Calculated properties

Q: What does AM05 give for iron carbide (Fe3C) in R-3c, no. 167 (spins 120° order)?
A: The magnetization M is 0.00 μB per atom.
In experiments on Fe3C (cementite, Pnma), the saturation moment per atom is 1.2 μB (291 K, average per Fe atom at 18 C).

Task: estimate the r²SCAN result for Ta3MoCo2Cu2 intermetallic in P4mm, no. 99.
Answer: magnetization M 0.27 μB per atom

Q: What does GGA-PBEsol give for barium niobium oxide (Ba2Nb2O7) in Cmc21, no. 36?
A: The magnetization M is 0.00 μB per atom.

Q: What does r²SCAN give for zirconium rhenium silicide (ZrReSi) in P-62m, no. 189?
A: The magnetization M is 0.00 μB per atom.